First-principles data

We ran DFT (PBEsol) on B4AsP3 [P63mc] and found that its electron band mass is 0.30 m_0.
We ran r2SCAN+U+rVV10 on RbTl2CrCl6 [P21/c] and found that its net magnetization is 0.12 T.
When PmTiO3Cl [C2/m] is calculated with DFT (r2SCAN), the lattice contribution to the thermal conductivity along a at 300 K (Boltzmann transport, r2SCAN functional) is 1.70 W/mK, the r2SCAN lattice thermal conductivity κL in the b direction at 300 K from the phonon Boltzmann equation is 3.18 W/mK, the c-axis lattice thermal conductivity at 300 K from the Boltzmann transport equation with r2SCAN is 1.09 W/mK, the phonon mean free path at 50% cumulative lattice thermal conductivity at 300 K (BTE, r2SCAN) is 5.1 nm, the lattice contribution to the thermal conductivity at 300 K (directional average, single isotope per element, r2SCAN + BTE) is 1.97 W/mK and the Γ_4ph/Γ_total of heat-carrying phonons at 300 K (r2SCAN, BTE) is 16.9 %.
We ran DFT (r2SCAN) on La4Y3 [I4/mmm] and found that its ρ × λ (worst axis) is 62.7 ×10⁻¹⁶ Ω m² and its spin polarisation of the current is -3 %.
When K2MgZrMo4O16 [C2/m] is calculated with r2SCAN+rVV10, the volume per atom is 16.8 Å³ per atom.
When the point defect As_Ge in a-O0.6667Ge0.3333 (site-averaged, EF at the VBM, relative to black As and elemental Ge) is calculated with DFT (r2SCAN) (remark: the same calculation in HSE06 failed its lab check; a learned potential made the glass), the ΔEf (charge state +1) is -0.24 eV, the ΔEf (charge state 0) is 2.69 eV and the ΔEf (charge state -1) is 4.82 eV.
When a Mg0.8125Zn0.1875Te/MgTe heterostructure, coherently strained to (001)-oriented CdTe is calculated with HSE06+SOC, the conduction band step from Mg0.8125Zn0.1875Te to MgTe is 0.143 eV, the valence band step from MgTe to Mg0.8125Zn0.1875Te is 0.179 eV, the calculated band gap of Mg0.8125Zn0.1875Te is 2.613 eV and the calculated band gap of MgTe is 2.935 eV.
We ran PET-OMat-S (machine-learned potential) on Sr2La2CoW2O12 [R-3m] and found that its lowest optical phonon frequency at Γ (imaginary shown as negative) is -185.3 cm^-1.
We ran DFT (PBEsol) on MoCu2 [Fd-3m] (lattice fixed to that of MoNi2) and found that its electron-phonon coupling constant λ is 0.314 and its electronic mean free path ℓ at 300 K is 5.261 nm.
When VCo2Ni [R-3m] is calculated with r2SCAN+SOC, the spin-only magnetisation is 0.31 T.
When VMnIrAl [F-43m] is calculated with DFT (r2SCAN), the D(EF) with spin-orbit interaction is 0.11 per eV per atom and the cohesive energy with SOC is 5.04 eV per atom.
When Ba2BeN2 [I4/mmm] is calculated with PBEsol+D3(BJ), the lowest optical phonon frequency at Γ (imaginary shown as negative) is 58.86 cm^-1.